{"formula": "tetragonal Ba2Mg4GaSi3", "sg": "P-4m2", "xc": "r²SCAN", "states at the Fermi level per eV per atom of its element (Ba 5d)": 0.40, "states at the Fermi level per eV per atom of its element (Ga 4s)": 0.15, "states at the Fermi level per eV per atom of its element (Ga 4p)": 0.78, "states at the Fermi level per eV per atom of its element (Si 3p)": 0.76}
{"formula": "tetragonal Y2MgPd2", "sg": "P4/mbm", "xc": "r²SCAN", "states at the Fermi level per eV per atom of its element (Y 4d)": 1.14, "states at the Fermi level per eV per atom of its element (Pd 4d)": 0.12}